At the r²SCAN+rVV10 level, Al1 La2 Mg1 Te5 [Cmc21, orthorhombic] shows a Drude plasma frequency of 1.88 eV, a Fermi-surface rms average of vF of 4.11 ×10⁵ m/s, an interconnect figure of merit ρλ of 58.8 ×10⁻¹⁶ Ω m², a minimum plasma frequency of 0.54 eV, an ωp,max of 3.08 eV and a figure of merit ρλ along the optimal transport axis of 22.4 ×10⁻¹⁶ Ω m².
At the r²SCAN level, B1 Pd1 Rh1 [C2/m, monoclinic] shows a Drude plasma frequency of 5.02 eV, a Fermi-surface rms average of vF of 5.02 ×10⁵ m/s, an interconnect figure of merit ρλ of 10.3 ×10⁻¹⁶ Ω m², a minimum plasma frequency of 4.55 eV, an ωp,max of 5.43 eV and a figure of merit ρλ along the optimal transport axis of 8.27 ×10⁻¹⁶ Ω m².
According to r²SCAN, Ca1 Ga2 Mg1 [P4/mmm, tetragonal] has a Drude plasma frequency of 6.66 eV, a Fermi-surface rms average of vF of 11.5 ×10⁵ m/s, an interconnect figure of merit ρλ of 13.3 ×10⁻¹⁶ Ω m², a minimum plasma frequency of 4.61 eV, an ωp,max of 7.47 eV and a figure of merit ρλ along the optimal transport axis of 10.9 ×10⁻¹⁶ Ω m².
At the r²SCAN level, VMo2 [Cmcm] shows a Drude plasma frequency of 6.85 eV, a Fermi-surface rms average of vF of 7.20 ×10⁵ m/s, an interconnect figure of merit ρλ of 8.05 ×10⁻¹⁶ Ω m², a minimum plasma frequency of 6.17 eV, an ωp,max of 7.19 eV and a figure of merit ρλ along the optimal transport axis of 7.56 ×10⁻¹⁶ Ω m².
According to r²SCAN+rVV10, Bi2CuHfS5 [Cmc21] has a Drude plasma frequency of 1.90 eV, a Fermi-surface rms average of vF of 3.85 ×10⁵ m/s, an interconnect figure of merit ρλ of 55.9 ×10⁻¹⁶ Ω m², a minimum plasma frequency of 0.95 eV, an ωp,max of 2.81 eV and a figure of merit ρλ along the optimal transport axis of 26.3 ×10⁻¹⁶ Ω m².
At the r²SCAN+rVV10 level, Au1 Co3 Sb12 [R-3, rhombohedral] shows a Drude plasma frequency of 2.45 eV, a Fermi-surface rms average of vF of 3.55 ×10⁵ m/s, an interconnect figure of merit ρλ of 31.7 ×10⁻¹⁶ Ω m², a minimum plasma frequency of 2.39 eV, an ωp,max of 2.48 eV and a figure of merit ρλ along the optimal transport axis of 31.0 ×10⁻¹⁶ Ω m².
At the r²SCAN level, Co1 Ni1 Y6 [Pmc21, orthorhombic] shows a Drude plasma frequency of 1.27 eV, a Fermi-surface rms average of vF of 1.43 ×10⁵ m/s, an interconnect figure of merit ρλ of 48.8 ×10⁻¹⁶ Ω m², a minimum plasma frequency of 1.11 eV, an ωp,max of 1.40 eV and a figure of merit ρλ along the optimal transport axis of 40.1 ×10⁻¹⁶ Ω m².
At the r²SCAN level, Ge1 Ir1 Tb1 [Pnma, orthorhombic] shows a Drude plasma frequency of 2.90 eV, a Fermi-surface rms average of vF of 4.32 ×10⁵ m/s, an interconnect figure of merit ρλ of 26.6 ×10⁻¹⁶ Ω m², a minimum plasma frequency of 2.40 eV, an ωp,max of 3.21 eV and a figure of merit ρλ along the optimal transport axis of 20.5 ×10⁻¹⁶ Ω m².
According to r²SCAN, Gd1 Hg3 [P63/mmc, hexagonal] has a Drude plasma frequency of 4.65 eV, a Fermi-surface rms average of vF of 6.42 ×10⁵ m/s, an interconnect figure of merit ρλ of 15.7 ×10⁻¹⁶ Ω m², a minimum plasma frequency of 4.43 eV, an ωp,max of 4.75 eV and a figure of merit ρλ along the optimal transport axis of 15.1 ×10⁻¹⁶ Ω m².
According to r²SCAN, Cu2 La3 Sn4 [C2/m, monoclinic] has a Drude plasma frequency of 2.50 eV, a Fermi-surface rms average of vF of 3.60 ×10⁵ m/s, an interconnect figure of merit ρλ of 31.7 ×10⁻¹⁶ Ω m², a minimum plasma frequency of 1.65 eV, an ωp,max of 2.87 eV and a figure of merit ρλ along the optimal transport axis of 25.3 ×10⁻¹⁶ Ω m².
At the r²SCAN level, Pd14AuAl [Amm2] shows a Drude plasma frequency of 4.11 eV, a Fermi-surface rms average of vF of 2.91 ×10⁵ m/s, an interconnect figure of merit ρλ of 10.6 ×10⁻¹⁶ Ω m², a minimum plasma frequency of 3.16 eV, an ωp,max of 4.68 eV and a figure of merit ρλ along the optimal transport axis of 8.39 ×10⁻¹⁶ Ω m².
At the r²SCAN level, Ba2 Ga3 Pd1 [Fmmm, orthorhombic] shows a Drude plasma frequency of 3.55 eV, a Fermi-surface rms average of vF of 4.77 ×10⁵ m/s, an interconnect figure of merit ρλ of 21.4 ×10⁻¹⁶ Ω m², a minimum plasma frequency of 1.69 eV, an ωp,max of 4.26 eV and a figure of merit ρλ along the optimal transport axis of 16.2 ×10⁻¹⁶ Ω m².